Ba2Ru3O8 (C2/m)
functional: r²SCAN
isochoric specific heat at 298 K: 0.363 J/(g K)